DFT results

Within PET-OMat-S (machine-learned potential), MgZn3In4As4Se4 (R3m) is found to have a unit-cell volume (hexagonal axes) of 1310 Å³ and a number of atoms in the cell of 48.
cubic scandia was studied in PBE, where its volume of the unit cell (80 atoms) equals 968.0 Å³.
Ca5C4S (Cm) was studied in r²SCAN, where its volume of the conventional unit cell equals 454.0 Å³, its number of atoms in the cell equals 20 and its volume per atom equals 22.70 Å³.
cadmium selenide (P6₃mc) was studied in PBE, where its cell volume V (20 atoms) equals 595.0 Å³.
Within r2SCAN+U, V3(P2O7)2 (P21/c) is found to have a cell volume V of 496.9 Å³ and a number of atoms in the cell of 42.
Within r2SCAN+D3(BJ), LuScTe2BrCl (Pmm2) is found to have a cell volume (Z = 1) of 186.2 Å³.
Within r²SCAN, ScAu₂Al (P6₃/mmc) is found to have a cell volume V (Z = 2) of 146.3 Å³.
Within r²SCAN, neodymium tantalate (P2₁/c) is found to have a volume of the unit cell of 317.8 Å³, a number of atoms in the cell of 24 and a volume per atom of 13.24 Å³.
Ba2Cu2HfS5 (C2/m) was studied in r²SCAN, where its cell volume V (Z = 2) equals 444.5 Å³.
Ac₅HgCI (I4mm) was studied in r²SCAN, where its unit-cell volume equals 575.5 Å³ and its number of atoms in the cell equals 16.
Within PBE, C15 ScIr₂ (Fd3̄m) is found to have a unit-cell volume (24 atoms) of 404.6 Å³ and a volume per atom of 16.86 Å³.
Cd₂Sn₂ZnSe₅ (R3m) was studied in PET-MAD-S 1.6 (machine-learned potential), where its volume of the conventional unit cell (hexagonal axes) equals 909.2 Å³ and its number of atoms in the cell equals 30.
HT-clinoenstatite magnesium metasilicate was studied in r²SCAN, where its volume of the unit cell equals 430.4 Å³, its number of atoms in the cell equals 40 and its volume per atom equals 10.76 Å³.
TaPt₃ (Pm3̄m) was studied in r²SCAN, where its volume of the conventional unit cell (4 atoms) equals 62.61 Å³.
HfIrAu (I4mm) was studied in r²SCAN, where its volume of the conventional unit cell (6 atoms) equals 104.8 Å³.
Ge₃Se₅O (P1) was studied in LDA, where its unit-cell volume equals 210.6 Å³ and its number of atoms in the cell equals 9.
Within r²SCAN, BaFe₂S₃ (Amm2) is found to have a cell volume V (Z = 4) of 539.3 Å³ and a volume per atom of 22.47 Å³.
ilmenite-type manganese metastannate (R3̄) was studied in r2SCANh, where its cell volume (hexagonal axes, 30 atoms) equals 358.5 Å³ and its volume per atom equals 11.95 Å³.
Within r²SCAN, Mg₂HfZrAs₄ (I4̄m2) is found to have a unit-cell volume (16 atoms) of 330.2 Å³.
Within HSE06, RbCaSbI₆ (P312) is found to have a cell volume (9 atoms) of 448.1 Å³.
bytízite (Cu₃SbSe₃) was studied in OFR2, where its unit cell volume equals 563.4 Å³, its number of formula units Z equals 4 and its volume per atom equals 20.12 Å³.
Within r2SCAN+D3(BJ), SrAg₂GaSn (Imm2) is found to have a unit cell volume (10 atoms) of 230.0 Å³.
TiSe₅ (Cmcm) was studied in vdW-DF3-opt2, where its unit-cell volume equals 575.8 Å³ and its number of atoms in the cell equals 24.
Sr₃CrAlO₆ (R3̄c) was studied in PBE+U, where its volume of the unit cell (hexagonal axes, 66 atoms) equals 875.2 Å³ and its volume per atom equals 13.26 Å³.
Within r2SCAN+rVV10, RbLiSe (P4/nmm) is found to have a unit cell volume of 155.9 Å³ and a number of atoms in the cell of 6.
Nb2RuCu (P4/mmm) was studied in PET-OMat-S (machine-learned potential), where its unit cell volume equals 62.76 Å³, its number of formula units Z equals 1 and its volume per atom equals 15.69 Å³.
Within MACE-MPA-0 (machine-learned potential), InPbSi (P6₃/mmc) is found to have a unit-cell volume (6 atoms) of 152.8 Å³.
NaCa₂ScO₄ (I4/mmm) was studied in r²SCAN, where its unit-cell volume equals 202.1 Å³ and its number of formula units Z equals 2.
Within r²SCAN, Heusler MnNi₂Sb (Fm3̄m) is found to have a cell volume V (Z = 4) of 219.3 Å³.
Within PBEsol, BaAg2Sn2 (Fmmm) is found to have a cell volume V (Z = 4) of 519.9 Å³.
Within r²SCAN, Fe₃Pd₈ (I4/mmm) is found to have a unit cell volume of 314.4 Å³ and a number of formula units Z of 2.
Sn4Ge3C (P-43m) was studied in PBEsol, where its unit cell volume equals 199.5 Å³ and its number of atoms in the cell equals 8.